Calculations on a Ga-for-Ge substitution in monoclinic Ge$_3$SeS$_2$ (P2$_1$/m) (atomic position 2e: 0.34, 0.25, 0.83) with r2SCAN+rVV10 with HSE06 band edges yield a number of unpaired electrons per defect of charge 0 of 1 and a number of unpaired electrons per defect of charge -1 of 0.00.
With r2SCAN with HSE06 band edges, we obtain for an Al-for-Sn substitution in cubic BaZn$_3$Sn$_4$O$_{12}$ (Im-3) a number of unpaired electrons per defect of charge +3 of 0.00, a number of unpaired electrons per defect of charge +2 of 1, a number of unpaired electrons per defect of charge +1 of 0.00, a number of unpaired electrons per defect of charge 0 of 1 and a number of unpaired electrons per defect of charge -1 of 0.00.
Calculations on a Sc interstitial in tetragonal Sr$_3$Sc$_2$O$_6$ (I4/mmm) with r2SCAN with HSE06 band edges (remark: further charges may be stable) yield a number of unpaired electrons per defect of charge +3 of 0.00 and a number of unpaired electrons per defect of charge +2 of 1.
With r2SCAN with HSE06 band edges, we obtain for interstitial Zr in SrZr(PO4)2 (P-1) a number of unpaired electrons per defect of charge +4 of 0.00, a number of unpaired electrons per defect of charge +3 of 1, a number of unpaired electrons per defect of charge +2 of 0.00, a number of unpaired electrons per defect of charge +1 of 1 and a number of unpaired electrons per defect of charge -1 of 1.
With r2SCAN with HSE06 band edges, we obtain for a vacancy on the In sublattice in trigonal In$_2$TeO$_6$ (P321) (3f position, fractional coordinates 0.71, 0, 0.5) a number of unpaired electrons per defect of charge -2 of 1 and a number of unpaired electrons per defect of charge -3 of 0.00.
With r2SCAN with HSE06 band edges, we obtain for a vacancy on the Ge sublattice in chalcopyrite CdGeP$_2$ (I-42d) (remark: further charges may be stable) a number of unpaired electrons per defect of charge +2 of 0.00, a number of unpaired electrons per defect of charge 0 of 0.00, a number of unpaired electrons per defect of charge -1 of 1 and a number of unpaired electrons per defect of charge -2 of 0.00.
Calculations on an As-on-Ga antisite in orthorhombic Ga$_5$As$_3$Se$_3$ (Pmm2) (Wyckoff site 1a, x = 0, y = 0, z = 0) with r2SCAN+rVV10 with HSE06 band edges yield a number of unpaired electrons per defect of charge +1 of 1 and a number of unpaired electrons per defect of charge 0 of 0.00.
With r2SCAN with HSE06 band edges, we obtain for a vacancy on the O sublattice in orthorhombic Sn$_2$O(CN$_2$) (Pccn) (remark: further charges may be stable) a number of unpaired electrons per defect of charge +2 of 0.00, a number of unpaired electrons per defect of charge +1 of 1 and a number of unpaired electrons per defect of charge 0 of 0.00.
Calculations on a vacancy on the Ga sublattice in tetragonal AgZn$_2$GaO$_4$ (I-42m) with r2SCAN with HSE06 band edges (remark: further charges may be stable) yield a number of unpaired electrons per defect of charge -1 of 2.